Calculated properties

[DFT (PBEsol)] Hf2TiNi in #99: frequency of the lowest Γ-point optical mode (negative values denote imaginary frequencies) = 97.66 1/cm, phonon-limited basal-plane resistivity at 300 K = 52.49 uOhm cm, c-axis resistivity due to electron-phonon scattering at 300 K = 63.28 uOhm cm, electron-phonon mass enhancement parameter λ = 0.697, mean free path l_e of conduction electrons at 300 K = 2.301 nm